{"formula": "CaMn(PO4)2", "sg": "P-3", "xc": "r²SCAN+U", "remark": "has imaginary modes; without LO-TO splitting", "highest phonon wavenumber at q = 0 (without LO–TO splitting) [1/cm]": 1164}
{"formula": "FrIBr2", "sg": "R-3m", "xc": "r²SCAN+rVV10", "average Bader volume per Fr atom [Å³]": 42.2, "average Bader volume per I atom [Å³]": 41.6, "average Bader volume per Br atom [Å³]": 37.2}
{"formula": "Rb2Mn3O4", "sg": "C2/c", "case": "(110) face, top layer Rb, then O", "xc": "r²SCAN+U", "local moment on the manganese atoms nearest the surface [μB]": 3.76}
{"formula": "RuIr3", "sg": "I4/mmm", "xc": "r²SCAN", "reflectance at a wavelength of 450 nm [%]": 75, "reflectance at a wavelength of 550 nm [%]": 74, "reflectance at a wavelength of 633 nm [%]": 75, "reflectance at a wavelength of 650 nm [%]": 75}
{"formula": "Sc3CoZn", "sg": "Fmmm", "xc": "r²SCAN", "C44 [GPa]": 33.0, "C55 [GPa]": 26.4, "C66 [GPa]": 5.6}
{"formula": "ordered Mg0.25Cd0.75Se", "sg": "P-43m", "case": "electrons", "xc": "r²SCAN+SOC", "S at carrier concentration 1e+18 cm⁻³ and T = 300 K [μV K⁻¹]": -245, "S at carrier concentration 1e+19 cm⁻³ and T = 300 K [μV K⁻¹]": -89, "S at carrier concentration 1e+20 cm⁻³ and T = 300 K [μV K⁻¹]": -24}
{"formula": "AlNbO4", "sg": "Pnc2", "xc": "HSE06", "calculated direct gap E_g^dir [eV]": 4.88, "calculated band gap in the presence of spin-orbit coupling [eV]": 4.63}
{"formula": "Ga3Al11", "sg": "Immm", "xc": "r²SCAN", "Fermi-level density of states [per eV per atom]": 0.35}
{"formula": "Ga4GeO8(001)/InP(110) interface", "xc": "r²SCAN+rVV10", "interface separation energy [J m⁻²]": 0.74, "shortest distance across the interface [Å]": 1.66, "dipole potential step across the interface [eV]": 0.78}
{"formula": "C6H16O4SSn", "sg": "P-1", "case": "holes", "xc": "r²SCAN+SOC", "remark": "The holes are so heavy that they may hop rather than move in bands, which the calculation assumes", "S at carrier concentration 1e+18 cm⁻³ and T = 900 K [μV K⁻¹]": 768, "S at carrier concentration 1e+19 cm⁻³ and T = 900 K [μV K⁻¹]": 569, "S at carrier concentration 1e+20 cm⁻³ and T = 900 K [μV K⁻¹]": 371, "S at carrier concentration 1e+21 cm⁻³ and T = 900 K [μV K⁻¹]": 172}
{"formula": "C4H16Cl6N2Pt", "sg": "Immm", "case": "-1.6% uniaxial strain parallel to [100]", "xc": "r²SCAN+D3(BJ)", "atomic volume [Å^3/atom]": 13.1}
{"formula": "CoNiZnGe", "sg": "F-43m", "xc": "r²SCAN", "site-projected magnetic moment of Co [μB]": 1.24, "site-projected magnetic moment of Ni [μB]": 0.31}